Simulation summary

Compound  Symmetry  Theory  Result
In2Ga2S5Se  C2  MS-B86bl  unit-cell volume 422.6 Å³; number of atoms in the cell 20
pyrochlore Lu2Pt2O7  -  HSE06  unit-cell volume 1019 Å³; number of formula units Z 8